When CuAu-I ordered InGaAs2 (space group P-4m2) is calculated with r2SCAN+rVV10, the d_NN(Ga–As) is 2.47 angstrom and the d_NN(In–As) is 2.61 angstrom. We ran DD-RSH-CAM on Si on Sb's site in Sr3Al3Ge2SbO14 (space group P321) and found that its transition level ε(0/−) measured from the VBM is 3.21 eV and its transition level ε(0/−) measured down from the CBM is 4.38 eV. When tetragonal MgMnTeO₆ (space group P4₂nm) (temperature: 300) is calculated with DFT (r2SCAN) (remark: without scattering by spins), the lattice thermal conductivity along the most conductive direction at room temperature (BTE, r2SCAN) is 30.40 W/(m·K), the Tr(κ_L)/3 of the isotopically pure material at room temperature (BTE, r2SCAN functional) is 26.66 W/(m·K), the κ_L along a at room temperature (BTE, r2SCAN) is 23.71 W/(m·K), the b-axis lattice thermal conductivity at room temperature from the Boltzmann transport equation with r2SCAN is 23.71 W/(m·K) and the c-axis lattice thermal conductivity at room temperature from the Boltzmann transport equation with r2SCAN is 30.40 W/(m·K). When tetragonal Sc₂MoO₆ (space group P4₂/mnm) is calculated with hybrid DFT (HSE06), the calculated minimum direct band gap is 3.16 eV, the ρ_calc is 4.49 g/cm³ and the energy above the convex hull of competing phases is 98 meV/atom. We ran DFT (r2SCAN) on orthorhombic ZrCu₆In₆ (space group Immm) and found that its principal EFG component V_zz at the Zr site is -2.44 ×10²¹ V/m², its (V_xx − V_yy)/V_zz at the Zr site is 0.36, its magnitude of e²qQ/h at the Zr site is 10.4 MHz and its max. NQR freq. (Zr) is 3.04 MHz. We ran DFT (LDA) on rhombohedral Cd₄HgSe₂Te₃ (space group R3m) (remark: doubtful: it includes the strain energy of another functional's geometry) and found that its formation energy per atom is -0.30 eV atom⁻¹. We ran DD-RSH-CAM, as a correction to r2SCAN on monoclinic ZrSi₂O₆(110) surface (space group C2/c) (remark: about 1.4 eV more on a face of like energy) and found that its surface ionisation energy (DD-RSH-CAM) is 9.65 eV and its surface electron affinity (EA) from the DD-RSH-CAM hybrid functional is 0.47 eV. When orthorhombic YAgSeS (space group Cmm2) is calculated with DFT (r2SCAN), the B/G ratio is 2.16, the longitudinal elastic wave velocity (v_l) is 4.37 km/s, the shear sound velocity is 2.33 km/s, the average acoustic velocity is 2.61 km/s, the Θ_D is 272 K and the minimum lattice thermal conductivity κ_min is 0.62 W/(m·K). We ran DFT (r2SCAN) on monoclinic Zr₂Mn₂Si₂C (space group C2/m) (remark: metallic, and in good metals electrons carry most of the heat) and found that its B/G ratio is 1.54, its longitudinal elastic wave velocity (v_l) is 7.00 km/s, its shear sound velocity is 4.13 km/s, its average acoustic velocity is 4.58 km/s, its Θ_D is 564 K and its minimum lattice thermal conductivity κ_min is 1.5 W/(m·K). We ran SevenNet-l3i5 (machine-learned potential) on orthorhombic V₂SnSb (space group Pmma) (2 + 2 superlattice) and found that its formation energy per atom is -0.13 eV atom⁻¹. When monoclinic Mg₂GaGe (space group P2₁/m) is calculated with DFT (r2SCAN), the principal EFG component V_zz at the Ga site is -2.21 ×10²¹ V/m², the (V_xx − V_yy)/V_zz at the Ga site is 0.86, the magnitude of e²qQ/h at the Ga site is 9.16 MHz, the max. NQR freq. (Ga) is 5.11 MHz, the principal EFG component V_zz at the Ge site is 2.12 ×10²¹ V/m² and the (V_xx − V_yy)/V_zz at the Ge site is 0.99. We ran r2SCAN + spin-orbit coupling on holes in monoclinic Na₃B₃O₄(OH)₄ (space group Cc) (remark: The holes are so heavy that they may hop rather than move in bands, which the calculation assumes) and found that its Seebeck coefficient α for a doping density of 1e+18/cm³ at 900 K is 849 uV/K, its Seebeck coefficient α for a doping density of 1e+19/cm³ at 900 K is 650 uV/K, its Seebeck coefficient α for a doping density of 1e+20/cm³ at 900 K is 452 uV/K and its Seebeck coefficient α for a doping density of 1e+21/cm³ at 900 K is 252 uV/K.